trigonal Zn7CdS5Se3 (P3m1)
functional: Stillinger-Weber (force field)
unit cell volume (16 atoms): 345.8 Å³
volume per atom: 21.61 Å³

hexagonal MoSTe (P63mc)
functional: DFT-LDA
unit cell volume (Z = 2): 120.5 Å³

Ti4Mn2Rh4Au2Al3Ga (Fmm2)
functional: hybrid DFT (HSE06)
unit cell volume: 901.0 Å³
number of atoms in the cell: 64

tetragonal GaAu5Ba2 (I4mm)
functional: MACE-MPA-0 (machine-learned potential)
unit cell volume: 452.2 Å³
number of atoms in the cell: 16
volume per atom: 28.26 Å³

RbCaRhCl6 (P312)
functional: r²SCAN+rVV10
unit cell volume: 268.0 Å³
number of atoms in the cell: 9

tetragonal Sc2YNdO6 (P42mc)
functional: DFT (r2SCAN)
unit cell volume (Z = 4): 507.2 Å³
volume per atom: 12.68 Å³

rhombohedral Al3Ga2P4As (R3m)
functional: DFT (PBE)
unit cell volume (hexagonal axes, 30 atoms): 641.6 Å³
volume per atom: 21.39 Å³

monoclinic SnSeS4 (P2/m)
functional: optB88-vdW
unit cell volume (6 atoms): 134.7 Å³

monoclinic In4PAsSb2 (Cm)
functional: MACE-MPA-0 (machine-learned potential)
unit cell volume: 512.2 Å³
number of formula units Z: 2

tetragonal AlScLa2O6 (P4/mmm)
functional: CHGNet 0.3.0 (machine-learned potential)
unit cell volume (Z = 1): 122.8 Å³

Cu2GaAlSe4 (I-4)
functional: hybrid DFT (HSE06)
unit cell volume: 352.8 Å³
number of formula units Z: 2

monoclinic Sn2Ca4TeSe5 (C2/m)
functional: MACE-MPA-0 (machine-learned potential)
unit cell volume: 682.2 Å³
number of formula units Z: 2

hexagonal CrMgN2 (P63/mmc)
functional: DFT (r2SCAN)
unit cell volume: 69.36 Å³
number of atoms in the cell: 8
volume per atom: 8.670 Å³

NaNO2 (Imm2)
functional: rVV10
unit cell volume: 103.4 Å³
number of formula units Z: 2

cubic Al4Cr (Im-3m)
functional: DFT-LDA
unit cell volume (10 atoms): 175.5 Å³

InAlNbSe5 (P1)
functional: r²SCAN+rVV10
unit cell volume (Z = 3): 597.6 Å³

cubic SnAu4Mg3 (Im-3m)
functional: DFT (r2SCAN)
unit cell volume (Z = 2): 294.2 Å³
volume per atom: 18.39 Å³

cubic LiNiF3 (Pm-3m)
functional: DFT (PBEsol)
remark: doubtful
unit cell volume: 57.33 Å³
number of atoms in the cell: 5
volume per atom: 11.47 Å³

rhombohedral PtMgO3 (R3c)
functional: DFT (r2SCAN)
unit cell volume (hexagonal axes): 315.0 Å³
number of formula units Z: 6

double perovskite AlAgCs2Br6 (Fm-3m)
functional: HSEsol
unit cell volume: 1210 Å³
number of formula units Z: 4

cubic cesium strontium chloride
functional: hybrid DFT (HSE06)
unit cell volume: 184.8 Å³
number of formula units Z: 1
volume per atom: 36.95 Å³

monoclinic In5GaP2Bi4 (C2)
functional: hybrid DFT (HSE06)
unit cell volume (24 atoms): 778.7 Å³
volume per atom: 32.45 Å³

monoclinic MoWN (P2/m)
functional: DFT (PBE)
unit cell volume (Z = 2): 73.12 Å³

germanium-I
functional: DFT (PBE)
unit cell volume: 193.3 Å³
number of atoms in the cell: 8

ScZr3O (Pm-3m)
functional: DFT (PBEsol)
unit cell volume: 90.78 Å³
number of formula units Z: 1

tetragonal RuCo2Dy5 (I4/mcm)
functional: DFT (r2SCAN)
unit cell volume (Z = 4): 710.7 Å³

rhombohedral TaNbLi2O6 (R-3)
functional: SevenNet-l3i5 (machine-learned potential)
unit cell volume (hexagonal axes, 30 atoms): 331.0 Å³
volume per atom: 11.03 Å³

monoclinic InLi2I3 (C2/m)
functional: r²SCAN+rVV10
unit cell volume: 844.3 Å³
number of formula units Z: 4

rhombohedral Al4InN4Sb (R3m)
functional: DFT (r2SCAN)
unit cell volume (hexagonal axes, 30 atoms): 437.3 Å³
volume per atom: 14.58 Å³

orthorhombic Cd3TeSe2 (Fdd2)
functional: r²SCAN+rVV10
unit cell volume: 2910 Å³
number of atoms in the cell: 96

orthorhombic TiPbO4 (Pbca)
functional: r²SCAN+rVV10
unit cell volume (48 atoms): 576.5 Å³
volume per atom: 12.01 Å³

orthorhombic Cu3Ni2 (Immm)
functional: PET-OMat-S (machine-learned potential)
unit cell volume (Z = 2): 112.9 Å³
volume per atom: 11.29 Å³